Computed values

Crystal & Space group & System & Functional & Remark & Result \\
\hline
MgZrAg & #129 & - & r2SCAN & - & formation energy -0.14 eV per atom \\
K6CuSi2O8 & P-1 & - & r2SCAN & without LO-TO splitting & highest zone-center phonon frequency 942 cm⁻¹ \\
Zn4Al & #166 & - & r2SCAN & - & phonon-limited resistivity at 300 K along the best direction in r2SCAN, with any correction for spin-orbit coupling 4.53 μΩ cm \\
TiF2Cl2 & #13 & P = 4.5 GPa & rVV10 & - & lowest optical phonon at the zone centre (negative if imaginary) 78.32 cm⁻¹ \\
Pu3PtIn3Ge2 & #189 & - & r2SCAN & - & states at Fermi level with spin-orbit coupling 0.78 per eV per atom \\
TiVCAs & P63mc & - & r2SCAN & - & colour CIELAB (L*) 76; colour CIELAB (a*) 2; colour CIELAB (b*) 8; colour CIELAB (C*) 8 \\
Gd7RuI12 & #148 & - & r2SCAN+rVV10 & - & bulk modulus 23 GPa \\
Sn5O6 & #14 & (100) face, terminated at a different atomic plane & r2SCAN+rVV10 & - & surface energy 0.37 J/m² \\